First-principles data

DFT (PBEsol) predicts that D019 Ti3In (space group P63/mmc) has a computed band gap of 0.0 eV.